Calculated properties

r2SCAN meta-GGA predicts that Pd4Ag3Zn2 (C2/m) has a minimum palladium–zinc bond distance d_min of 2.66 Å, an Ag–Ag nearest-neighbor distance of 2.73 Å and a minimum palladium–silver bond distance d_min of 2.73 Å.
r2SCAN meta-GGA gives double perovskite GdSr₂SbO₆ a minimum antimony–oxygen bond distance d_min of 1.99 Å, a minimum gadolinium–oxygen bond distance d_min of 2.27 Å and a minimum strontium–oxygen bond distance d_min of 2.53 Å.
r2SCAN meta-GGA predicts that TiRh₂Ge (No. 139) has a minimum rhodium–germanium bond distance d_min of 2.67 Å and a minimum rhodium–titanium bond distance d_min of 2.67 Å.
r2SCAN meta-GGA predicts that ScZrPd6 (P4/mmm) has a Pd–Pd nearest-neighbor distance of 2.81 Å, a minimum zirconium–palladium bond distance d_min of 2.81 Å and a minimum scandium–palladium bond distance d_min of 2.82 Å.
r2SCAN meta-GGA predicts that Cr₃GeN (No. 63) has a minimum chromium–nitrogen bond distance d_min of 2.00 Å and a minimum chromium–germanium bond distance d_min of 2.59 Å.
r2SCAN meta-GGA predicts that CuSc₄C₂ (No. 63) has a minimum scandium–carbon bond distance d_min of 2.27 Å and a minimum scandium–copper bond distance d_min of 2.67 Å.
r2SCAN+U gives C4AF (No. 62) a minimum iron–oxygen bond distance d_min of 1.86 Å, a minimum aluminum–oxygen bond distance d_min of 1.87 Å and a minimum calcium–oxygen bond distance d_min of 2.32 Å.
r2SCAN+U gives NpCoPb₂O₈ (No. 65) a minimum neptunium–oxygen bond distance d_min of 2.02 Å, a minimum cobalt–oxygen bond distance d_min of 2.07 Å and a minimum lead–oxygen bond distance d_min of 2.14 Å.
r2SCAN+rVV10 predicts that RhRb₂Se₂ (No. 71) has a minimum rhodium–selenium bond distance d_min of 2.47 Å and a minimum rubidium–selenium bond distance d_min of 3.48 Å.
r2SCAN meta-GGA gives CoNbHfSi₂ (No. 12) a minimum cobalt–silicon bond distance d_min of 2.22 Å, a minimum niobium–silicon bond distance d_min of 2.64 Å and a minimum hafnium–silicon bond distance d_min of 2.65 Å.
r2SCAN+rVV10 gives C₈H₂₀NiO₈ (No. 2) a minimum hydrogen–oxygen bond distance d_min of 0.97 Å, a minimum hydrogen–carbon bond distance d_min of 1.09 Å, a minimum carbon–oxygen bond distance d_min of 1.25 Å and a minimum nickel–oxygen bond distance d_min of 2.04 Å.
r2SCAN+rVV10 gives ZnCdAsI (No. 160) a minimum zinc–arsenic bond distance d_min of 2.42 Å, a minimum cadmium–arsenic bond distance d_min of 2.54 Å and a minimum cadmium–iodine bond distance d_min of 2.95 Å.
r2SCAN+rVV10 gives UY₂Rb₃S₆ (No. 12) a minimum yttrium–sulfur bond distance d_min of 2.77 Å, a minimum uranium–sulfur bond distance d_min of 2.83 Å and a minimum rubidium–sulfur bond distance d_min of 3.28 Å.
r2SCAN meta-GGA predicts that Na₈GeO₆ (No. 185) has a minimum germanium–oxygen bond distance d_min of 1.77 Å and a minimum sodium–oxygen bond distance d_min of 2.28 Å.
r2SCAN meta-GGA predicts that In₅Rh₆Y (No. 65) has a minimum rhodium–indium bond distance d_min of 2.75 Å and a minimum yttrium–rhodium bond distance d_min of 2.85 Å.
r2SCAN meta-GGA gives Sn₃Pd₂Mg₃ (No. 63) a minimum palladium–tin bond distance d_min of 2.66 Å, a minimum magnesium–palladium bond distance d_min of 2.83 Å and a minimum magnesium–tin bond distance d_min of 2.84 Å.